Computed values

compound; space group; method; vib. entropy (50 K) [J/(mol K)]; vib. entropy (100 K) [J/(mol K)]; vib. entropy (200 K) [J/(mol K)]; vib. entropy (298 K) [J/(mol K)]; vib. entropy (600 K) [J/(mol K)]; vib. entropy (1000 K) [J/(mol K)]; experimental value
AgNiF3; Cmcm; r²SCAN+U; 14.5; 44.0; 99.0; 140.5; 222.0; 284.0; -
SrFe2Se4O12; P2/m; r²SCAN+U; 34; 116; 279; 410; 694; 923; -
Sb4Te3; R-3m; r²SCAN+rVV10; 65.8; 154.0; 265.3; 332.5; 453.6; 542.5; -
Cs2Te2; Pbam; r²SCAN+rVV10; 60.0; 117.6; 183.2; 222.4; 291.6; 342.4; -
ordered Ba0.5Sr1.5Si; Pmc21; r2SCAN; 21.9; 54.0; 98.7; 127.2; 178.5; 216.6; -
Bi2MgSnO6; R3; r2SCAN; 24; 68; 157; 231; 385; 508; -
LaCuGa3; I4mm; r2SCAN; 20.5; 68.0; 139.5; 186.5; 271.5; 335.0; -
CuPN2; I-42d; r2SCAN; 4.4; 16.8; 41.6; 64.0; 117.2; 163.6; -
Co7Sc4Ge6; Im-3m; r2SCAN; 22; 119; 321; 469; 753; 967; -
TiNaKO3; C2/c; r2SCAN; 9.6; 36.6; 90.6; 134.4; 226.2; 300.0; -
sodalite-type Mg4P6N12S; -; r2SCAN; 7; 41; 154; 267; 554; 814; -
BeZnO2; I-42d; r2SCAN; 2.4; 11.6; 33.6; 56.4; 111.2; 158.4; -
IrP2; P21/c; r2SCAN; 2.4; 12.6; 38.4; 60.6; 107.7; 144.6; -
K2Nd2IrO7; R-3c; r2SCAN; 28; 91; 206; 298; 485; 632; -
Ca2Mn(PO4)2·2H2O; P-1; r²SCAN+U; 13; 61; 177; 276; 507; 711; -
NiGeSe3; C2/m; r²SCAN+rVV10; 24.5; 64.0; 128.5; 173.5; 257.5; 320.5; -
SrMnP2O8; P-3; r²SCAN+U; 14; 52; 132; 202; 362; 502; -
Zn3B7O13F boracite; -; r2SCAN; 10; 53; 163; 271; 557; 823; -
GaInSr2S5; Cmc21; r2SCAN; 35.1; 103.5; 216.9; 297.0; 447.3; 560.7; -
olivine LiFeAsO4; Pnma; r²SCAN+U; 7.0; 31.5; 86.8; 133.7; 236.6; 321.3; -
CoN2F2; P-3m1; r²SCAN+rVV10; 17.0; 48.5; 103.0; 142.5; 219.5; 278.5; -
Sc5CuTe8; F-43m; r²SCAN+rVV10; 92; 232; 434; 566; 804; 981; -
ordered Mg0.5Cd0.5S; R-3m; r2SCAN; 5.8; 20.0; 45.4; 63.4; 96.8; 122.0; -
HfMoP; P-62m; r2SCAN; 5.1; 22.2; 55.8; 81.0; 130.2; 167.7; -
4H(a)-TaSe2; -; r²SCAN+rVV10; 10.8; 34.5; 74.7; 102.3; 153.0; 190.8; -
Ba2SrTeO6; R-3; r2SCAN; 31; 89; 187; 262; 417; 539; -
ZnP2; Pna21; r2SCAN; 5.4; 20.1; 50.1; 73.8; 121.8; 159.0; ZnP2 (phase not stated): standard entropy = 14.4 cal/(mol K) (298 K)
Sn2GeF6; P-1; r2SCAN; 47.7; 117.0; 225.9; 302.4; 450.9; 563.4; -
Ba3Se2S; P-3m1; r²SCAN+rVV10; 40.2; 108.6; 201.0; 258.0; 361.2; 437.4; -
Al2ZnTe2Se2; C2; r²SCAN+rVV10; 35.7; 93.8; 183.4; 245.7; 362.6; 450.8; -
double perovskite DySr2SbO6; -; r2SCAN; 17; 65; 158; 232; 387; 509; -
Cd2HgTe3; Cc; r²SCAN+rVV10; 75.0; 148.2; 242.4; 300.0; 403.2; 479.4; -